Simulation summary

tetragonal HfNbZn2 [P4/mmm], substitutional scandium impurity at the hafnium site, 1 out of 8 by HSE03 => average DOS within approximately ±0.4 eV of the Fermi level 0.487 states/eV per atom